hexagonal Laves phase Cr<sub>2</sub>Ta
functional: r²SCAN+rVV10
modulus of elasticity in shear: 91 GPa
elastic modulus: 245 GPa

RbSrCo2Br8 in P-1
functional: HSE06
calculated VBM–CBM gap: 1.0 eV

Cs<sub>3</sub>DyS<sub>6</sub>Tb<sub>2</sub> in C2/m, vacant S site (Va<sub>S</sub>), site multiplicity 4, Wyckoff letter i, coordinates 0.23, 0, 0.68
functional: HSE06
remark: further charges may be stable; 4f levels left out
(2+/+) thermodynamic transition level above the valence band edge: 2.05 eV
(2+/+) thermodynamic transition level below the conduction band edge: 0.95 eV
(+/0) thermodynamic transition level above the valence band edge: 2.97 eV
(+/0) thermodynamic transition level below the conduction band edge: 0.02 eV

SrZnC2O6 in R-3
functional: r2SCAN
lattice parameter a: 4.907 angstrom
c-axis length: 16.63 angstrom
density: 3.922 g/cm³
mean nearest-neighbour distance: 1.492 angstrom
d<sub>min</sub>(Sr–first shell): 2.534 angstrom
longest center-to-vertex distance in the Sr coordination polyhedron: 2.534 angstrom